{"compound": "V2O5", "space_group": "Cmcm", "system": "interstitial Li", "method": "r2SCAN+rVV10 with HSE06 band edges", "ZPL position for hole capture by a center of charge 0 [eV]": 2.79, "relaxation energy for hole capture in charge state 0 [eV]": 0.28, "PL peak position for radiative hole capture by the 0 charge state [eV]": 2.51, "emission linewidth at 300 K for hole capture by the 0 charge state [eV]": 0.28}
{"compound": "zinc-blende GaAs", "space_group": "F-43m", "system": "K on Ga's site", "method": "r2SCAN with HSE06 band edges", "remark": "further charges may be stable", "ZPL position for hole capture by a center of charge -2 [eV]": 0.78, "mean energy of the phonons coupled to hole capture by a centre of charge -2 [meV]": 15}
{"compound": "SrSnP2O8", "space_group": "C2/c, #15", "system": "nitrogen atom occupying an oxygen lattice site, Wyckoff position 8f (0.16, 0.46, 0.4)", "method": "r2SCAN with HSE06 band edges", "zero-phonon energy for electron capture at a centre of charge 0 [eV]": 3.09, "Franck–Condon shift for electron capture at charge 0 [eV]": 1.39, "average phonon energy ⟨ħω⟩ for electron trapping at a defect of charge 0 [meV]": 78, "Huang–Rhys factor S (lower bound, electron capture, q = 0)": 17.9, "classical energy barrier to non-radiative electron capture by the defect in charge state 0 [eV]": 0.52, "luminescence band maximum for radiative capture of an electron by the defect with charge 0 [eV]": 1.70}
{"compound": "Ba2CaF6 (barium calcium fluoride)", "space_group": "Immm, #71", "system": "oxygen atom occupying a fluorine lattice site, 8l site at (0, 0.23, 0.15)", "method": "r2SCAN with HSE06 band edges", "zero-phonon energy for electron capture at a centre of charge 0 [eV]": 4.59, "Franck–Condon shift for electron capture at charge 0 [eV]": 1.53, "average phonon energy ⟨ħω⟩ for electron trapping at a defect of charge 0 [meV]": 35, "Huang–Rhys factor S (lower bound, electron capture, q = 0)": 43.7, "classical energy barrier to non-radiative electron capture by the defect in charge state 0 [eV]": 1.53, "luminescence band maximum for radiative capture of an electron by the defect with charge 0 [eV]": 3.06}
{"compound": "ScAsS3", "space_group": "Pnma, #62", "system": "arsenic-on-sulfur antisite defect, 4c position, (x, y, z) = (0.3, 0.25, 0.21)", "method": "r2SCAN+rVV10 with HSE06 band edges", "ZPL position for hole capture by a center of charge -1 [eV]": 1.04, "relaxation energy for hole capture in charge state -1 [eV]": 0.32, "mean energy of the phonons coupled to hole capture by a centre of charge -1 [meV]": 29, "lower bound on the HR factor for hole capture at charge -1": 11.2, "classical barrier ΔEb for non-radiative hole capture in the -1 charge state [eV]": 0.41, "PL peak position for radiative hole capture by the -1 charge state [eV]": 0.72}
{"compound": "GaCdAsS", "space_group": "R3m, #160", "system": "lithium atom occupying a cadmium lattice site", "method": "r2SCAN with HSE06 band edges", "remark": "further charges may be stable", "zero-phonon energy for electron capture at a centre of charge 0 [eV]": 1.17, "Franck–Condon shift for electron capture at charge 0 [eV]": 0.65, "average phonon energy ⟨ħω⟩ for electron trapping at a defect of charge 0 [meV]": 23, "Huang–Rhys factor S (lower bound, electron capture, q = 0)": 28.4, "classical energy barrier to non-radiative electron capture by the defect in charge state 0 [eV]": 0.10, "luminescence band maximum for radiative capture of an electron by the defect with charge 0 [eV]": 0.52}
{"compound": "HfSrSi3O9", "space_group": "P-6c2, #188", "system": "nitrogen atom occupying an oxygen lattice site, 6k site at (0.42, 0.29, 0.25)", "method": "r2SCAN with HSE06 band edges", "remark": "further charges may be stable", "zero-phonon energy for electron capture at a centre of charge 0 [eV]": 3.86, "Franck–Condon shift for electron capture at charge 0 [eV]": 1.49, "average phonon energy ⟨ħω⟩ for electron trapping at a defect of charge 0 [meV]": 85, "classical energy barrier to non-radiative electron capture by the defect in charge state 0 [eV]": 0.95, "luminescence band maximum for radiative capture of an electron by the defect with charge 0 [eV]": 2.37, "emission bandwidth at 300 K for electron capture by a center of charge 0 [eV]": 0.87}
{"compound": "h-BN", "space_group": "P63/mmc", "system": "As on N's site", "method": "DD-RSH-CAM", "remark": "further charges may be stable", "zero-phonon energy for electron capture at a centre of charge +1 [eV]": 5.52, "Franck–Condon shift for electron capture at charge +1 [eV]": 0.58, "average phonon energy ⟨ħω⟩ for electron trapping at a defect of charge +1 [meV]": 111, "luminescence band maximum for radiative capture of an electron by the defect with charge +1 [eV]": 4.94, "emission bandwidth at 300 K for electron capture by a center of charge +1 [eV]": 0.61}
{"compound": "Al6Ge5 (aluminum germanide)", "space_group": "R-3c, #167", "system": "missing aluminum atom", "method": "r2SCAN with HSE06 band edges", "ZPL position for hole capture by a center of charge -2 [eV]": 0.42, "relaxation energy for hole capture in charge state -2 [eV]": 0.20, "mean energy of the phonons coupled to hole capture by a centre of charge -2 [meV]": 16, "lower bound on the HR factor for hole capture at charge -2": 12.2, "classical barrier ΔEb for non-radiative hole capture in the -2 charge state [eV]": 0.06}
{"compound": "α-tellurium dioxide", "system": "chlorine atom occupying an oxygen lattice site", "method": "r2SCAN with HSE06 band edges", "ZPL position for hole capture by a center of charge -1 [eV]": 2.82, "mean energy of the phonons coupled to hole capture by a centre of charge -1 [meV]": 46, "emission linewidth at 300 K for hole capture by the -1 charge state [eV]": 0.54}
{"compound": "CdHF13As2", "space_group": "P21/c, #14", "system": "missing fluorine atom, crystallographic site 4e, x/a = 0.35, y/b = 0.72, z/c = 0.16", "method": "r2SCAN with HSE06 band edges", "remark": "From another starting structure this defect rearranged the whole cell, so a lower form exists, its energies are upper limits, and its levels may be wrong", "ZPL position for hole capture by a center of charge 0 [eV]": 4.37, "relaxation energy for hole capture in charge state 0 [eV]": 2.72, "mean energy of the phonons coupled to hole capture by a centre of charge 0 [meV]": 46, "lower bound on the HR factor for hole capture at charge 0": 59.5, "classical barrier ΔEb for non-radiative hole capture in the 0 charge state [eV]": 0.25, "PL peak position for radiative hole capture by the 0 charge state [eV]": 1.64}